Simulation summary

Bi2ZnPdO6 (P21/c) by PBEsol -> unit cell volume 245.6 Å³, number of atoms in the cell 20